Calculated properties

| crystal | symmetry | method | cell volume V (hexagonal axes) [Å³] | number of formula units Z | volume per atom [Å³] |
|---|---|---|---|---|---|
| La₂YCu₂Ga₂ | R3̄m | r²SCAN | 458.6 | 3 | 21.84 |